Simulation summary

With the study of a defect (r2SCAN+rVV10, against HSE06's band edges), we obtain for Naᵢ in ordered InSb₀.₅As₀.₅ (P-4m2, no. 115) an E_f(defect) at E_F = (E_V + E_C)/2 for the most favorable chemical potentials of -0.05 eV and a midgap interstitial formation energy E_form relative to the elemental phase of -0.80 eV.

With the study of a defect (r2SCAN+rVV10, against HSE06's band edges, with one trapped carrier's self-interaction removed), we obtain for Be_Al in Al₃SbI₆ (P2₁, no. 4) an E_f(defect) at E_F = (E_V + E_C)/2 for the most favorable chemical potentials of 0.33 eV.

With the study of a defect (r2SCAN+rVV10, against HSE06's band edges, with one trapped carrier's self-interaction removed), we obtain for Bi_Te in ordered ZnTe₀.₅Se₀.₅ (P-4m2, no. 115) an E_f(defect) at E_F = (E_V + E_C)/2 for the most favorable chemical potentials of 1.18 eV.

With the study of a defect (r2SCAN, against HSE06's band edges, with one trapped carrier's self-interaction removed), we obtain for Sb_Te in SrTe₃O₈ (P4₂/m, no. 84) an E_f(defect) at E_F = (E_V + E_C)/2 for the most favorable chemical potentials of 0.46 eV.

Calculations on interstitial S in ZnBeSi2N4 (I-4) with the study of a defect (r2SCAN, against HSE06's band edges) yield an E_f(defect) at E_F = (E_V + E_C)/2 for the most favorable chemical potentials of 8.59 eV and a midgap interstitial formation energy E_form relative to the elemental phase of 6.81 eV.

With the study of a defect (r2SCAN+rVV10, against HSE06's band edges, with one trapped carrier's self-interaction removed), we obtain for Hᵢ in K₅In₄Br₉ (I4/mmm, no. 139) an E_f(defect) at E_F = (E_V + E_C)/2 for the most favorable chemical potentials of 1.45 eV.

With the study of a defect (r2SCAN+rVV10, against HSE06's band edges), we obtain for Coᵢ in Sc₂TeS₂ (Immm, no. 71) an E_f(defect) at E_F = (E_V + E_C)/2 for the most favorable chemical potentials of 0.33 eV and a midgap interstitial formation energy E_form relative to the elemental phase of 0.33 eV.

Calculations on Feᵢ in La₃InO₆ (Cmc2₁, no. 36) with the study of a defect (r2SCAN, against HSE06's band edges) yield an E_f(defect) at E_F = (E_V + E_C)/2 for the most favorable chemical potentials of 0.86 eV and a midgap interstitial formation energy E_form relative to the elemental phase of 0.86 eV.

Calculations on As_Se in La₄O₄SeS₂ (Amm2, no. 38) with the study of a defect (r2SCAN, against HSE06's band edges, with one trapped carrier's self-interaction removed) yield an E_f(defect) at E_F = (E_V + E_C)/2 for the most favorable chemical potentials of 2.27 eV.

With the study of a defect (r2SCAN+rVV10, against HSE06's band edges, with one trapped carrier's self-interaction removed), we obtain for Li_Mg in Mg₄TeSe₂S (P-4m2, no. 115) an E_f(defect) at E_F = (E_V + E_C)/2 for the most favorable chemical potentials of 0.33 eV.

Calculations on interstitial Al in Bi14Mo5O36 (C2) with the study of a defect (r2SCAN, against HSE06's band edges, with one trapped carrier's self-interaction removed) yield an E_f(defect) at E_F = (E_V + E_C)/2 for the most favorable chemical potentials of 1.02 eV and a midgap interstitial formation energy E_form relative to the elemental phase of -4.04 eV.